Computed values

[HSE06] defect chalcopyrite CdGa₂Te₄: net magnetic moment = 0.00 μB per formula unit
[r2SCAN+U] La₂ZnCoO₆ (space group R3̄): net magnetic moment = 0.00 μB per formula unit